DFT results

We ran DFT (PBEsol) on MgAgAs-type LuPtSb and found that its V/N is 22.4 A^3/atom.